First-principles data

With r²SCAN, we obtain for AgBC4N4 (P-43m, #215) a powder d of 4.65 pm/V, a largest d with pump and harmonic polarised alike of 6.36 pm/V, a refractive index of 1.561 and a Miller ratio of 1.572 pm/V.
Calculations on Rb2Na2SiO4 (Pbca, #61) with r²SCAN yield a r2SCAN gap without the coupling of 3.80 eV.
Calculations on RbSe2IO8 (C2/m) with HSE yield a theoretical least direct gap of 3.76 eV, a theoretical band gap with spin-orbit coupling of 3.60 eV and a theoretical least direct gap with spin-orbit coupling of 3.79 eV.
In experiments on CdSe (hexagonal, P63mc), the density is 5.655 g/cm³ (single crystal, 298 K). Calculations on CdSe (P42/mnm, #136) with HSE yield a lattice constant a of 7.476 Å, a lattice constant c of 4.366 Å, a density of 5.210 g/cm³, a mean distance to the nearest neighbour of 2.635 Å, a shortest distance from Se to its first shell of neighbours of 2.635 Å and a longest distance from Se to its first shell of neighbours of 2.695 Å.